compound, space group, case, theory, migration energy (Em) for three-dimensional transport [eV]
Ag, Fm-3m, "O migration by the interstitial mechanism, fcc", r2SCAN, 0.51